Computed values

Al1 Ga3 P4 (No. 121); PBEsol, with the gap widened to HSE06's; optical dielectric constant ε_∞ with the gap opened to match HSE06 8.7; static dielectric constant with the band gap corrected to the HSE06 value 10.8
Mg2SnSiP4 (I-4); PBEsol, with the gap widened to HSE06's; optical dielectric constant ε_∞ with the gap opened to match HSE06 8.0; static dielectric constant with the band gap corrected to the HSE06 value 10.6
Ga4 Se3 Te1 (No. 156), carriers: holes; PBEsol, with the gap widened to HSE06's; optical dielectric constant ε_∞ with the gap opened to match HSE06 7.2; static dielectric constant with the band gap corrected to the HSE06 value 9.2
P1 Si1 (No. 194), carriers: holes; PBEsol, with the gap widened to HSE06's; optical dielectric constant ε_∞ with the gap opened to match HSE06 8.0; static dielectric constant with the band gap corrected to the HSE06 value 8.5
PbSnS3 (Pnma); PBEsol, with the gap widened to HSE06's; optical dielectric constant ε_∞ with the gap opened to match HSE06 9.9; static dielectric constant with the band gap corrected to the HSE06 value 27.0